Calculations on C16H15ClN2OS (P-1) with r2SCAN+rVV10 yield an energy above hull of 205 meV/atom, a cohesive energy of 4.97 eV/atom and a density of 1.41 g/cm³.

With r²SCAN, we obtain for NiFeAs₄ (P2/m, monoclinic) a bulk modulus of 127 GPa.

Calculations on PdZrAs (P6̄2m, hexagonal) with r²SCAN yield a unscreened plasma energy of free electrons of 2.63 eV, a least unscreened plasma energy over polarisations of 2.17 eV, a lowest plasmon of 18.57 eV, a sunlight absorbed by an opaque piece of 51 %, a daylight through a 10 nm film of 24 % and a width of hyperbolic range of 0.00 eV.

With r²SCAN, we obtain for HfLi₂TeO₆ (R3, rhombohedral) a formation energy of -2.33 eV/atom.

Calculations on an indium–scandium defect pair (InHf–ScHf) in monoclinic HfO₂ (P2₁/c, monoclinic) with HSE (remark: the host may rearrange around In_Hf–Sc_Hf(+1); the host may rearrange around In_Hf(+1)) yield a binding energy (positive if they attract) (In_Hf(+1) + Sc_Hf(0) → In_Hf–Sc_Hf(+1)) of 0.22 eV.

Calculations on AuGeBi (C2, monoclinic) with r2SCAN+rVV10 yield a resistivity times mean free path along worst axis of 291 ×10⁻¹⁶ Ω m².

Calculations on migration of the oxygen vacancy in rutile MoO₂ (path: the easiest) with r2SCAN+U on a learned potential's paths yield a migration barrier of 1.16 eV.

Calculations on Au₃Pt (P4/mmm, tetragonal) with HISS yield a density of states within about 0.2 eV of the Fermi level of 0.291 states/eV per atom and a mean Fermi velocity of 11.23 10⁵ m/s.